r2SCAN gives CoNi6Rh (P4/mmm) a field gradient Vzz (Co) of 4.96 ×10²¹ V/m², a field gradient's asymmetry (Co) of 0.00, a quadrupole coupling size (Co) of 50.3 MHz, a highest NQR line (Co) of 10.8 MHz, a field gradient Vzz (Rh) of -0.67 ×10²¹ V/m² and a field gradient's asymmetry (Rh) of 0.00.
r2SCAN gives CaNi2As2 (P-3m1) a field gradient Vzz (Ca) of -0.43 ×10²¹ V/m², a field gradient's asymmetry (Ca) of 0.00, a quadrupole coupling size (Ca) of 0.429 MHz, a highest NQR line (Ca) of 0.092 MHz, a field gradient Vzz (Ni) of 4.57 ×10²¹ V/m² and a field gradient's asymmetry (Ni) of 0.00.
r2SCAN gives Y4Ga2S (C2/m) a field gradient Vzz (Ga) of 2.86 ×10²¹ V/m², a field gradient's asymmetry (Ga) of 0.90, a quadrupole coupling size (Ga) of 11.8 MHz, a highest NQR line (Ga) of 6.67 MHz, a field gradient Vzz (S) of -1.26 ×10²¹ V/m² and a field gradient's asymmetry (S) of 0.92.
r2SCAN+rVV10 predicts that Ba2Eu2Sb2O (I4/mmm) has a field gradient Vzz (O) of 2.28 ×10²¹ V/m², a field gradient's asymmetry (O) of 0.00, a quadrupole coupling size (O) of 1.41 MHz and a highest NQR line (O) of 0.423 MHz.
r2SCAN predicts that Hf2GeAs (P4/mmm) has a field gradient Vzz (Ge) of 0.34 ×10²¹ V/m², a field gradient's asymmetry (Ge) of 0.00, a quadrupole coupling size (Ge) of 1.61 MHz, a highest NQR line (Ge) of 0.268 MHz, a field gradient Vzz (As) of -0.48 ×10²¹ V/m² and a field gradient's asymmetry (As) of 0.00.
r2SCAN predicts that Zr3RhSe (Cmcm) has a field gradient Vzz (Rh) of 12.0 ×10²¹ V/m², a field gradient's asymmetry (Rh) of 0.56, a field gradient Vzz (Se) of -1.73 ×10²¹ V/m² and a field gradient's asymmetry (Se) of 0.07.
r2SCAN predicts that RhPdZnIn (Pmmm) has a field gradient Vzz (Zn) of 2.45 ×10²¹ V/m², a field gradient's asymmetry (Zn) of 0.56, a quadrupole coupling size (Zn) of 7.22 MHz, a highest NQR line (Zn) of 2.05 MHz, a field gradient Vzz (In) of 5.80 ×10²¹ V/m² and a field gradient's asymmetry (In) of 0.06.
r2SCAN predicts that Ta5AlB2 (I4/mcm) has a field gradient Vzz (Al) of 0.54 ×10²¹ V/m², a field gradient's asymmetry (Al) of 0.00, a quadrupole coupling size (Al) of 1.93 MHz, a highest NQR line (Al) of 0.578 MHz, a field gradient Vzz (B) of 0.68 ×10²¹ V/m² and a field gradient's asymmetry (B) of 0.09.
r2SCAN+rVV10 predicts that La3MnSe6 (Cmc21) has a field gradient Vzz (Mn) of -3.40 ×10²¹ V/m², a field gradient's asymmetry (Mn) of 0.74, a quadrupole coupling size (Mn) of 27.1 MHz and a highest NQR line (Mn) of 7.50 MHz.
r2SCAN+rVV10 predicts that BaSr2Ge3S9 (P-1) has a field gradient Vzz (Ba) of 8.49 ×10²¹ V/m², a field gradient's asymmetry (Ba) of 0.81, a quadrupole coupling size (Ba) of 48.4 MHz and a highest NQR line (Ba) of 26.8 MHz.
r2SCAN predicts that Ti5Mo4Pd (P4/mmm) has a field gradient Vzz (Pd) of -8.51 ×10²¹ V/m², a field gradient's asymmetry (Pd) of 0.00, a quadrupole coupling size (Pd) of 136 MHz and a highest NQR line (Pd) of 40.7 MHz.
r2SCAN predicts that LaVNiP2 (I-4m2) has a field gradient Vzz (P) of -3.32 ×10²¹ V/m² and a field gradient's asymmetry (P) of 0.56.
r2SCAN gives LaRhGa11 (C2/m) a field gradient Vzz (La) of 6.98 ×10²¹ V/m², a field gradient's asymmetry (La) of 0.50, a quadrupole coupling size (La) of 34.8 MHz, a highest NQR line (La) of 7.26 MHz, a field gradient Vzz (Rh) of 1.34 ×10²¹ V/m² and a field gradient's asymmetry (Rh) of 0.26.
r2SCAN predicts that mercury(II) hydroxide fluoride (P212121) has a field gradient Vzz (O) of -7.58 ×10²¹ V/m², a field gradient's asymmetry (O) of 0.12, a quadrupole coupling size (O) of 4.69 MHz, a highest NQR line (O) of 1.40 MHz, a field gradient Vzz (H) of 2.25 ×10²¹ V/m² and a field gradient's asymmetry (H) of 0.06.
r2SCAN predicts that FrKF4 (C2/c) has a field gradient Vzz (Fr) of -18.7 ×10²¹ V/m², a field gradient's asymmetry (Fr) of 0.56, a field gradient Vzz (K) of 2.03 ×10²¹ V/m², a field gradient's asymmetry (K) of 0.96, a quadrupole coupling size (K) of 2.96 MHz and a highest NQR line (K) of 1.69 MHz.
r2SCAN+rVV10 gives Tl2AgNp2Se6 (P-1) a field gradient Vzz (Tl) of -7.40 ×10²¹ V/m², a field gradient's asymmetry (Tl) of 0.53, a field gradient Vzz (Ag) of -1.55 ×10²¹ V/m² and a field gradient's asymmetry (Ag) of 0.93.
r2SCAN+U predicts that Ni3Cr2Ti(PO4)6 (R3) has a field gradient Vzz (Ti) of 0.84 ×10²¹ V/m², a field gradient's asymmetry (Ti) of 0.00, a quadrupole coupling size (Ti) of 5.01 MHz and a highest NQR line (Ti) of 1.07 MHz.
r2SCAN predicts that FrBeF3 (Pnma) has a field gradient Vzz (Fr) of 18.4 ×10²¹ V/m², a field gradient's asymmetry (Fr) of 0.39, a field gradient Vzz (Be) of -0.35 ×10²¹ V/m², a field gradient's asymmetry (Be) of 0.63, a quadrupole coupling size (Be) of 0.451 MHz and a highest NQR line (Be) of 0.240 MHz.
r2SCAN predicts that spinel mercury chromium selenide has a field gradient Vzz (Hg) of 0.00 ×10²¹ V/m², a field gradient Vzz (Cr) of -1.20 ×10²¹ V/m², a field gradient's asymmetry (Cr) of 0.00, a quadrupole coupling size (Cr) of 4.34 MHz, a highest NQR line (Cr) of 2.17 MHz and a field gradient Vzz (Se) of 11.1 ×10²¹ V/m².
r2SCAN+rVV10 predicts that CsH2SI (Pmma) has a field gradient Vzz (Cs) of 6.26 ×10²¹ V/m², a field gradient's asymmetry (Cs) of 0.12, a quadrupole coupling size (Cs) of 0.519 MHz, a highest NQR line (Cs) of 0.111 MHz, a field gradient Vzz (H) of 1.86 ×10²¹ V/m² and a field gradient's asymmetry (H) of 0.14.
r2SCAN gives CrZn8 (I4/mmm) a field gradient Vzz (Cr) of 0.22 ×10²¹ V/m², a field gradient's asymmetry (Cr) of 0.00, a quadrupole coupling size (Cr) of 0.813 MHz and a highest NQR line (Cr) of 0.407 MHz.
r2SCAN gives LaPt4Sn12 (Im-3) a field gradient Vzz (La) of 0.00 ×10²¹ V/m², a field gradient Vzz (Sn) of 10.6 ×10²¹ V/m² and a field gradient's asymmetry (Sn) of 0.78.
r2SCAN predicts that CaNiPN (P4/nmm) has a field gradient Vzz (Ca) of 0.05 ×10²¹ V/m², a field gradient's asymmetry (Ca) of 0.00, a quadrupole coupling size (Ca) of 0.049 MHz, a highest NQR line (Ca) of 0.010 MHz, a field gradient Vzz (Ni) of -1.49 ×10²¹ V/m² and a field gradient's asymmetry (Ni) of 0.00.
r2SCAN+rVV10 predicts that RhPtBi4 (P21/c) has a field gradient Vzz (Rh) of -2.31 ×10²¹ V/m² and a field gradient's asymmetry (Rh) of 0.12.
r2SCAN+rVV10 predicts that Ag3TeSe2 (C2/m) has a field gradient Vzz (Te) of 57.6 ×10²¹ V/m² and a field gradient's asymmetry (Te) of 0.03.
r2SCAN+U+rVV10 predicts that CsCu4Cl7 (Pmn21) has a field gradient Vzz (Cs) of -1.44 ×10²¹ V/m², a field gradient's asymmetry (Cs) of 0.69, a quadrupole coupling size (Cs) of 0.119 MHz and a highest NQR line (Cs) of 0.024 MHz.
r2SCAN+rVV10 predicts that SrCa5P4 (C2/m) has a field gradient Vzz (Sr) of 8.88 ×10²¹ V/m², a field gradient's asymmetry (Sr) of 0.41, a quadrupole coupling size (Sr) of 65.5 MHz and a highest NQR line (Sr) of 10.8 MHz.
r2SCAN predicts that NaAu(IO3)4 (P21/c) has a field gradient Vzz (Na) of 0.67 ×10²¹ V/m², a field gradient's asymmetry (Na) of 0.98, a quadrupole coupling size (Na) of 1.68 MHz and a highest NQR line (Na) of 0.964 MHz.
r2SCAN predicts that Ba2RhPdGa6 (R-3m) has a field gradient Vzz (Pd) of 2.97 ×10²¹ V/m², a field gradient's asymmetry (Pd) of 0.00, a quadrupole coupling size (Pd) of 47.4 MHz, a highest NQR line (Pd) of 14.2 MHz, a field gradient Vzz (Ga) of -8.68 ×10²¹ V/m² and a field gradient's asymmetry (Ga) of 0.52.
r2SCAN+U predicts that RbK2PuO5 (Immm) has a field gradient Vzz (Rb) of 8.09 ×10²¹ V/m², a field gradient's asymmetry (Rb) of 0.20, a quadrupole coupling size (Rb) of 26.1 MHz, a highest NQR line (Rb) of 13.1 MHz, a field gradient Vzz (K) of -2.63 ×10²¹ V/m² and a field gradient's asymmetry (K) of 0.29.
r2SCAN gives Zr6Co7Al16 (Fm-3m) a field gradient Vzz (Zr) of 7.75 ×10²¹ V/m², a field gradient's asymmetry (Zr) of 0.00, a quadrupole coupling size (Zr) of 33.0 MHz and a highest NQR line (Zr) of 9.89 MHz.
r2SCAN+rVV10 predicts that Na4Sc3AlTe8 (R-3m) has a field gradient Vzz (Sc) of 0.50 ×10²¹ V/m², a field gradient's asymmetry (Sc) of 0.10, a quadrupole coupling size (Sc) of 2.64 MHz, a highest NQR line (Sc) of 0.565 MHz, a field gradient Vzz (Al) of -0.37 ×10²¹ V/m² and a field gradient's asymmetry (Al) of 0.00.